Calculated properties

At the r2SCAN level, TlCu2Se2O6 [P-1, triclinic] shows a Fermi-level density of states g(EF) in the presence of SOC of 0.20 per eV per atom.